| Crystal | Symmetry | Theory | Interband onset [eV] | Sunlight absorbed by an opaque piece [%] | Daylight through a 10 nm film [%] | Width of hyperbolic range [eV] | Mean interband ε2 from 800 to 2500 nm |
|---|---|---|---|---|---|---|---|
| HoH3 | P-3c1 | r2SCAN | 2.08 | 76 | 74 | 0.00 | 0.00 |
| PdCoCuS4 | Imma | r2SCAN | 0.51 | 51 | 23 | 0.00 | 13 |